First-principles data

| crystal | space group | case | functional | work function [eV] |
|---|---|---|---|---|
| BaTl2 | P63/mmc | (0001)-oriented surface, top layer Ba, then Tl | r²SCAN | 1.95 |
| Rh3InSn | R-3m | (02-21)-oriented surface | r²SCAN | 4.58 |